Calculations on In3SCl7 (space group P3m1) with r²SCAN+rVV10 yield a unit cell volume (Z = 1) of 281.2 Å³.

Calculations on Ta3NbAs4Se4 (space group Pm) with BEEF-vdW yield a unit cell volume of 237.6 Å³ and a number of atoms in the cell of 12.

With HSE12, we obtain for the Pt-Ni-Al compound Pt₂NiAl (space group No. 123) a unit cell volume (4 atoms) of 53.39 Å³ and a volume per atom of 13.35 Å³.

Calculations on the Co-Rh-Pt compound Co₄RhPt₃ (space group No. 25) with DFT (r2SCAN) yield a unit cell volume (Z = 1) of 105.0 Å³ and a volume per atom of 13.12 Å³.

With DFT (r2SCAN), we obtain for lithium niobium oxide (LiNbO₂) (space group No. 187) a unit cell volume (16 atoms) of 153.1 Å³.

Calculations on K2NiF4-type CdRb₂Cl₄ with r²SCAN+rVV10 yield a unit cell volume of 430.8 Å³, a number of atoms in the cell of 14 and a volume per atom of 30.77 Å³.

With DFT (r2SCAN), we obtain for yttrium hafnium nitride (YHfN₂) (space group No. 166) a unit cell volume (hexagonal axes) of 154.6 Å³, a number of formula units Z of 3 and a volume per atom of 12.88 Å³.

With PET-MAD-S 1.6 (machine-learned potential), we obtain for TaTe4 (space group P4/mcc) a unit cell volume of 302.9 Å³ and a number of formula units Z of 2.